Simulation summary

Task: estimate the r2SCAN+rVV10 result for amorphous Hf0.61La0.31Zr0.08O1.85 (remark: a learned potential made the glass).
Answer: electronic contribution to the dielectric constant 4.31 and static dielectric constant 22.5

Q: What does r2SCAN+rVV10 give for amorphous Hf0.46La0.39Zr0.15O1.8 (remark: a learned potential made the glass)?
A: The electronic contribution to the dielectric constant is 4.34 and the static dielectric constant is 23.7.

Q: What does r2SCAN+rVV10 give for amorphous Si0.51B0.36Y0.13O1.76 (remark: a learned potential made the glass)?
A: The electronic contribution to the dielectric constant is 2.33 and the static dielectric constant is 5.15.

Task: estimate the r2SCAN+rVV10 result for amorphous Si76Ca24 oxynitride with 52% N (remark: a learned potential made the glass).
Answer: electronic contribution to the dielectric constant 3.34 and static dielectric constant 9.88

Q: What does r2SCAN+rVV10 give for amorphous Zr0.28Hf0.27La0.23Ti0.22O1.89 (remark: a learned potential made the glass)?
A: The electronic contribution to the dielectric constant is 4.58 and the static dielectric constant is 23.4.

Q: What does r2SCAN+rVV10 give for amorphous Sn0.29In0.28Ga0.26Si0.17O1.73 (remark: a learned potential made the glass)?
A: The electronic contribution to the dielectric constant is 3.66 and the static dielectric constant is 11.8.

Q: What does r2SCAN+rVV10 give for amorphous Ta0.5Bi0.3Ti0.2O2.1 (remark: a learned potential made the glass)?
A: The electronic contribution to the dielectric constant is 4.79 and the static dielectric constant is 25.6.

Q: What does r2SCAN+rVV10 give for amorphous Se0.33Te0.25Ga0.24Sb0.18 (remark: a learned potential made the glass)?
A: The electronic contribution to the dielectric constant is 10.3 and the static dielectric constant is 19.7.

Task: estimate the r2SCAN+rVV10 result for amorphous Si60La24Al16 oxide (remark: a learned potential made the glass).
Answer: electronic contribution to the dielectric constant 2.76 and static dielectric constant 8.97

Q: What does r2SCAN+rVV10 give for amorphous Si69La25Zr6 oxide (remark: a learned potential made the glass)?
A: The electronic contribution to the dielectric constant is 2.80 and the static dielectric constant is 9.62.

Task: estimate the r2SCAN+rVV10 result for amorphous In70Ge24Zr6 oxide (remark: a learned potential made the glass).
Answer: electronic contribution to the dielectric constant 4.13 and static dielectric constant 14.9

Task: estimate the r2SCAN+rVV10 result for amorphous Se0.38Te0.36Ge0.26 (remark: a learned potential made the glass).
Answer: electronic contribution to the dielectric constant 9.66 and static dielectric constant 17.1

Task: estimate the r2SCAN+rVV10 result for amorphous Si0.65Ge0.15B0.11La0.09O1.9 (remark: a learned potential made the glass).
Answer: electronic contribution to the dielectric constant 2.39 and static dielectric constant 5.45

Q: What does r2SCAN+rVV10 give for amorphous Zn56In24Si20 oxide (remark: a learned potential made the glass)?
A: The electronic contribution to the dielectric constant is 3.66 and the static dielectric constant is 12.7.

Q: What does r2SCAN+rVV10 give for amorphous AlYOx (Al:Y = 82:18) (remark: a learned potential made the glass)?
A: The electronic contribution to the dielectric constant is 2.99 and the static dielectric constant is 9.99.

Q: What does r2SCAN+rVV10 give for amorphous Hf0.58La0.28Si0.08Ba0.06O1.8 (remark: a learned potential made the glass)?
A: The electronic contribution to the dielectric constant is 4.03 and the static dielectric constant is 19.7.